Simulation summary

Crystal	Space group	Theory	Remark	Magnetization M [Bohr magnetons per atom]	experimental value
CrMnO<sub>4</sub>	P2<sub>1</sub>/c, #14	HSE06	-	0.83	Mn0.5Cr0.5O2 (alloy, orthorhombically distorted rutile, CaCl2 type, Pnnm): saturation moment per atom = 0.107 μB
TlAsS3	P21/c	r²SCAN	-	0.00	-
FeHfB<sub>2</sub>O<sub>6</sub>	P-1, #2	r2SCAN+U	the magnetic order is undecided	0.00	-
AuSb<sub>8</sub>	P-3m1, #164	r²SCAN	-	0.00	-
Au<sub>2</sub>RaSi<sub>2</sub>	I4/mmm, #139	r²SCAN	-	0.00	-
Li3Tl	Fm-3m	r²SCAN	-	0.00	-
Ga<sub>3</sub>Ir	P4<sub>2</sub>/mnm, #136	PBEsol	-	0.00	-
BeCaAs<sub>2</sub>	I4/mmm, #139	r²SCAN	-	0.00	-
SbBrF2	C2	r2SCAN+D4	-	0.00	-
Sn<sub>3</sub>MnTe<sub>4</sub>	Pm-3m, #221	r2SCAN+rVV10	-	0.00	-
VBr<sub>3</sub>	P6<sub>3</sub>/mcm, #193	r2SCAN+U	-	0.00	-
AgKSe	P4/nmm, #129	r2SCAN+rVV10	-	0.00	-